Crystal; Space group; Case; Functional; Remark; Result
Mg23La6Sb; Fm-3m; Mg 2p level, reference: magnesium, in space group 194; r²SCAN; -; "binding energy with respect to EF 49.01 eV; XPS binding energy shift -0.49 eV; initial-state contribution to the core-level shift -0.49 eV; BE shift due to core-hole screening 0.01 eV"
OsMn2Si; F-43m; -; r²SCAN; "not the ground state; doubtful: the run may have ended in a false, metastable or unconverged electronic or spin state; without LO-TO splitting"; ω_max(Γ) 301 cm^-1